{"compound": "MnGeO3", "space_group": "Pbca, #61", "method": "HSEsol", "formation energy [eV/atom]": -1.91}
{"compound": "PdAuSnBi", "space_group": "P3m1, #156", "system": "(11-20) surface, 4.3-Å-thick slab", "method": "r2SCAN meta-GGA", "surface energy [J/m2]": 0.59}
{"compound": "In3Sn3Se8", "space_group": "R-3m, #166", "method": "r2SCAN+rVV10", "absorption of a small sphere in water (400 to 700 nm) [μm²/μm³]": 7.9, "absorption of a small sphere in water (700 to 1350 nm) [μm²/μm³]": 3.8}
{"compound": "SrGa2B2O7", "space_group": "Cmcm, #63", "system": "(111) surface, terminated by half a plane of O, with GaB, O, half a plane of O and O beneath", "method": "r2SCAN meta-GGA", "surface energy [J/m2]": 1.09}
{"compound": "HfZrGe2O8", "space_group": "I-4m2", "system": "at 300 K", "method": "r2SCAN meta-GGA", "frequency below which heat is carried in 100 nm grains (50%) [cm-1]": 100, "frequency below which heat is carried in 100 nm grains (90%) [cm-1]": 274}
{"compound": "Sn in place of Si at the interface of TiN(001) on Si(001)", "system": "1.35×10¹⁴ per cm²", "method": "HSE06 hybrid DFT", "remark": "an idealized interface; the same calculation in r2SCAN failed its lab check", "segregation energy (from the interior of Si) [eV]": -0.45}
{"compound": "Sc2AgSn", "space_group": "Fm-3m, #225", "system": "119Sn Mössbauer spectroscopy", "method": "r2SCAN meta-GGA", "isomer shift against CaSnO3 or SnO2 (Sn) [mm/s]": 1.79, "quadrupole splitting (Sn) [mm/s]": 0.00}
{"compound": "LaMg2Ni9", "space_group": "R-3m, #166", "system": "(0001) surface, terminated by half a plane of Ni, with Mg beneath", "method": "r2SCAN meta-GGA", "work function [eV]": 3.53}
{"compound": "ZrAs2O7", "space_group": "Pnnm", "method": "r2SCAN with spin–orbit coupling", "valence spin splitting [meV]": 0.00, "valence spin splitting coefficient α [eV Å]": 0.00, "conduction spin splitting [meV]": 0.00, "conduction spin splitting coefficient α [eV Å]": 0.00}
{"compound": "orthorhombic SiSe2", "space_group": "Ibam", "system": "(010) surface, ending in Se over Si, from the bulk band edges", "method": "r2SCAN+rVV10", "surface ionization energy [eV]": 5.87}
{"compound": "Fe2SbAs3", "space_group": "P21", "method": "r2SCAN+rVV10", "volume [Å³/atom]": 16.7}
{"compound": "Pd2Pt2SeS3", "space_group": "P-4m2, #115", "method": "r2SCAN meta-GGA", "bulk over shear modulus": 4.84, "longitudinal sound speed [km/s]": 4.28, "transverse sound speed [km/s]": 1.72, "mean sound speed [km/s]": 1.95, "Debye temperature [K]": 216, "minimum lattice thermal conductivity [W/(m K)]": 0.59}
{"compound": "Sc5NiGa4", "space_group": "P4/mmm, #123", "method": "r2SCAN meta-GGA", "mean Bader basin volume (Sc) [Å³]": 11.9, "mean Bader basin volume (Ni) [Å³]": 21.7, "mean Bader basin volume (Ga) [Å³]": 24.8}
{"compound": "MgZnO2", "space_group": "R-3m, #166", "system": "Li_Zn", "method": "DD-RSH-CAM", "remark": "further charges may be stable", "transition level above valence band (+1/-1) [eV]": 1.12, "transition level below conduction band (+1/-1) [eV]": 4.93}
{"compound": "LuTaN2", "space_group": "P6_3/mmc, #194", "method": "HSE06 hybrid DFT", "lowest optical phonon at the zone centre (negative if imaginary) [cm⁻¹]": 88.77}
{"compound": "Ge3S5Se", "space_group": "Cm, #8", "method": "rVV10", "lowest optical phonon at the zone centre (negative if imaginary) [cm⁻¹]": 60.83}
{"compound": "CaAu2P", "space_group": "Cm, #8", "method": "r2SCAN meta-GGA", "volume [Å³/atom]": 21.7}
{"compound": "CdS0.5625Te0.4375/GaSb on GaSb(110)", "method": "HSE06 with spin–orbit coupling", "hole barrier from the first layer into the second [eV]": -1.16, "calculated first layer's gap [eV]": 1.32, "calculated second layer's gap [eV]": 0.593}
{"compound": "BaCo(PO4)2", "space_group": "R-3", "method": "r2SCAN+U", "elastic constant (C15) [GPa]": -1.3}
{"compound": "Hf3NbAl2", "space_group": "C2/m, #12", "method": "HSE06 hybrid DFT", "volume [Å³/atom]": 19.3}
{"compound": "C12H10N2O5", "space_group": "P-1, #2", "method": "r2SCAN+rVV10", "electron density of states mass [m_e]": 15, "effective density of conduction states at 300 K [per cm³]": 1.4e+21, "distance to the next conduction band [eV]": 0.07, "hole density of states mass [m_e]": 19, "effective density of valence states at 300 K [per cm³]": 2.1e+21, "distance to the next valence band [eV]": 0.18}
{"compound": "C12H12Cl4N2O4", "space_group": "C2/c", "method": "r2SCAN+rVV10", "volume [Å³/atom]": 10.5}
{"compound": "TlHgMnCl5", "space_group": "C2/c, #15", "method": "r2SCAN+U+rVV10", "formation energy [eV/atom]": -1.15}
{"compound": "Zn2Al2Se3Te2", "space_group": "P-3m1", "method": "LDA+U", "lowest optical phonon at the zone centre (negative if imaginary) [cm⁻¹]": -89.99}
{"compound": "Zr2PtZn", "space_group": "Amm2, #38", "method": "r2SCAN meta-GGA", "field gradient Vzz (Zn) [×10²¹ V/m²]": 3.80, "field gradient's asymmetry (Zn)": 0.53, "quadrupole coupling size (Zn) [MHz]": 11.2, "highest NQR line (Zn) [MHz]": 3.20}
{"compound": "FeNiAl2", "space_group": "P4/mmm, #123", "method": "r2SCAN meta-GGA", "interband ε2 (3 eV)": 8.4, "interband ε2 (5 eV)": 11}
{"compound": "MgCrF5", "space_group": "Immm", "method": "r2SCAN+U", "volume [Å³/atom]": 12.5}
{"compound": "Cs2TiO2S", "space_group": "Cmcm", "method": "r2SCAN meta-GGA", "calculated least direct gap [eV]": 3.12}
{"compound": "HgRu2O6", "space_group": "P-31m, #162", "system": "99Ru Mössbauer spectroscopy", "method": "r2SCAN meta-GGA", "isomer shift against Ru metal (Ru) [mm/s]": 0.03, "quadrupole coupling (Ru) [mm/s]": 0.27, "field gradient Vzz (Ru) [×10²¹ V/m²]": 3.47, "field gradient's asymmetry (Ru)": 0.59}
{"compound": "Mg2RhIn2", "space_group": "Ibam, #72", "method": "r2SCAN meta-GGA", "remark": "elastically unstable", "density [g/cm³]": 5.88}
{"compound": "Sr3Ga3SbSi2O14", "space_group": "P321, #150", "method": "r2SCAN meta-GGA", "field gradient Vzz (Si) [×10²¹ V/m²]": -2.53, "field gradient's asymmetry (Si)": 0.00}
{"compound": "Rb2NaCaCl5", "space_group": "Cmcm, #63", "method": "r2SCAN+rVV10", "nearest neighbours (Na–Cl) [Å]": 2.63, "nearest neighbours (Ca–Cl) [Å]": 2.72, "nearest neighbours (Rb–Cl) [Å]": 3.20}